Compound  Space group  Method  Result
GaInNa2H4  Amm2  PET-OMAD-S+D3(BJ) (machine-learned potential)  unit cell volume 237.8 Å³; number of atoms in the cell 16
AlGa2N2Sb  P63mc  r2SCAN+D3(BJ)  unit cell volume 193.6 Å³; number of atoms in the cell 12
w-boron arsenide  -  GFN1-xTB (tight binding)  unit cell volume (Z = 2) 52.25 Å³; volume per atom 13.06 Å³
In2ScCsI6  R3  r2SCAN+rVV10  cell volume V (hexagonal axes, 30 atoms) 1360 Å³; volume per atom 45.35 Å³
Ni2Nd2GeSi  P-6m2  r2SCAN  unit cell volume 119.0 Å³; number of formula units Z 1; volume per atom 19.83 Å³
UScSe3  Cmcm  r2SCAN  unit cell volume 486.4 Å³; number of formula units Z 4; volume per atom 24.32 Å³
GeAs2STe3  Imm2  rSCAN  unit-cell volume (Z = 2) 383.3 Å³; volume per atom 27.38 Å³
Mg(NO3)2 (magnesium nitrate)  I-42d  PBE  cell volume V 558.0 Å³; number of atoms in the cell 36
In2Ga2La2O  I4/mmm  HSEsol  volume of the unit cell 330.8 Å³; number of atoms in the cell 14
RuYbS3  Pnma  PBEsol  unit cell volume 344.1 Å³; number of formula units Z 4
CoAg2SrF8  P1  r2SCAN+U  unit cell volume (12 atoms) 164.8 Å³
Tl2CaP2  P63/mmc  r2SCAN  unit cell volume (Z = 2) 262.0 Å³
MnNbP  P-62m  r2SCAN  unit-cell volume (9 atoms) 122.5 Å³
MgCu2-type SrAl2  Fd-3m  PBE  unit cell volume 570.0 Å³; number of formula units Z 8
Pd6FeSb  P4/mmm  PBEsol  cell volume V 120.1 Å³; number of formula units Z 1
NbGe2 (niobium digermanide)  Fddd  PET-OMAD-S (machine-learned potential)  unit cell volume (Z = 8) 381.3 Å³